Crystal	Symmetry	Theory	Plasma frequency [eV]	Root-mean-square Fermi velocity [×10⁵ m/s]	Interconnect figure of merit ρλ [×10⁻¹⁶ Ω m²]	Minimum plasma frequency [eV]	Largest principal value of ωp [eV]	Product of bulk resistivity and mean free path (ρ0λ) along the optimal axis [×10⁻¹⁶ Ω m²]
V-Cr compound V5Cr	Cmmm, orthorhombic	DFT-r2SCAN	6.14	3.80	5.35	5.41	6.76	4.42